DFT results

crystal, space group, theory, remark, undoped carriers of each sign (900 K) [per cm³]
BaNpO4(OH)·H2O, P-1, r2SCAN + SOC, "The undoped crystal's own electrons and holes change the coefficient by 10 μV/K or more up to 10¹⁸ per cm³ at 900 K, and the second set's often at heavier doping and lower temperature too. Those values hang on the gap, and on giving electrons and holes the same relaxation time. r2SCAN usually makes a gap too narrow. HSE06 gives these bands a gap of 3.18 eV; The holes are so heavy that they may hop rather than move in bands, which the calculation assumes", 6.1e+17